DFT results

crystal & space group & theory & band gap's slope at 300 K [meV/K] & band gap's zero point shift [meV] & band gap's shift at 300 K [meV] & band gap's change from 0 to 300 K [meV] & mean electronic permittivity \\
\hline
Ca2TiO4 & Pnma & DFT (r2SCAN) & -0.74 & -562 & -675 & -113 & 3.30 \\